Calculated properties

r2SCAN meta-GGA run on MoS₂ monolayer channel with a DyLaO₃ dielectric (remark: a learned potential made the glass; this method failed its lab check) finished: insulator density = 6.925 g/cm³, insulator's optical permittivity = 3.981